HgCd4O5 (space group C2/m), (101) surface, ending in HgCd4O5 over HgCd4O5 by r2SCAN => E_surf 0.72 J/m2
FePt5 (space group No. 65), (151) surface by r2SCAN+rVV10 => E_surf 2.44 J/m2
GaAl2BO6 (space group No. 62), (021) surface by r2SCAN => E_surf 1.76 J/m2
TiIrPdCu (space group F-43m), (110) surface, 10.7 Å film by rev-vdW-DF2 (remark: doubtful: it includes the strain energy of another functional's geometry) => E_surf 2.17 J/m2